First-principles data

MnAgZn₃ (Cmcm, No. 63) by r²SCAN → distance to the convex hull 7 meV/atom, E_coh 2.18 eV per atom, DOS at E_F 0.23 per eV per atom, unrenormalized Sommerfeld coefficient γ_0 2.75 mJ/(mol K²), crystallographic density D_x 8.02 g/cc
YSc₂RhGa₃Ge₂ (Amm2, No. 38) by r²SCAN → distance to the convex hull 6 meV/atom, E_coh 4.62 eV per atom, DOS at E_F 0.25 per eV per atom, unrenormalized Sommerfeld coefficient γ_0 5.31 mJ/(mol K²), crystallographic density D_x 6.52 g/cc
La₂Rh₃Pt (R-3m, No. 166) by r²SCAN → distance to the convex hull 0.0 meV/atom, E_coh 5.84 eV per atom, DOS at E_F 0.57 per eV per atom, unrenormalized Sommerfeld coefficient γ_0 8.04 mJ/(mol K²), crystallographic density D_x 11.41 g/cc, formation enthalpy with spin-orbit coupling -0.861 eV per atom
Ca5AgZn4 (P4/mmm) by r²SCAN → distance to the convex hull 30 meV/atom, E_coh 2.15 eV per atom, DOS at E_F 0.64 per eV per atom, unrenormalized Sommerfeld coefficient γ_0 15.0 mJ/(mol K²), crystallographic density D_x 3.86 g/cc